Simulation summary

## PdCu3Ni2Co2 (space group No. 25)
EAM (force field) results
unit cell volume (8 atoms): 95.32 Å³

## NbC (space group P63/mmc)
DFT-PBE results
unit cell volume (4 atoms): 45.38 Å³